In2 Se2 Sr1 Te2 (space group Cccm) was studied in r²SCAN+rVV10, where its B/G ratio equals 2.86, its longitudinal sound velocity equals 2.77 km s⁻¹, its shear wave velocity equals 1.35 km s⁻¹, its Debye-averaged speed of sound equals 1.52 km s⁻¹, its θ_Debye equals 141 K and its κ_L,min equals 0.30 W m-1 K-1.
wurtz-kesterite Cu₂ZnSiS₄ was studied in r²SCAN, where its B/G ratio equals 2.23, its longitudinal sound velocity equals 5.84 km s⁻¹, its shear wave velocity equals 3.09 km s⁻¹, its Debye-averaged speed of sound equals 3.46 km s⁻¹, its θ_Debye equals 393 K and its κ_L,min equals 0.98 W m-1 K-1.
Within r²SCAN+rVV10, Cl1 H2 Hg1 N1 (space group Pmma) is found to have a B/G ratio of 3.67, a longitudinal sound velocity of 3.03 km s⁻¹, a shear wave velocity of 1.35 km s⁻¹, a Debye-averaged speed of sound of 1.53 km s⁻¹, a θ_Debye of 185 K and a κ_L,min of 0.53 W m-1 K-1.
Within r²SCAN, Ir1 Ni2 Ta1 (space group Amm2) (remark: metallic, and in good metals electrons carry most of the heat) is found to have a B/G ratio of 2.36, a longitudinal sound velocity of 5.28 km s⁻¹, a shear wave velocity of 2.75 km s⁻¹, a Debye-averaged speed of sound of 3.07 km s⁻¹, a θ_Debye of 388 K and a κ_L,min of 1.1 W m-1 K-1.